Simulation summary

The (01-12) surface of pyrophanite (MnTiO3) (R-3) was studied in the study of adsorption in HSE06 (starting from r2SCAN's structures), where its adsorption energy of H by HSE06 equals 0.25 eV.
Within the study of adsorption in HSE06 (starting from r2SCAN's structures), the (111) face of orthorhombic Ru3Al2B2 (Cmmm) is found to have an adsorption energy of H by HSE06 of -0.628 eV.